Calculated properties

formula	symmetry	functional	remark	magnetic moment [μB/formula unit]
BaFeSO6	P312	r²SCAN+rVV10	another spin order may be lower	2.00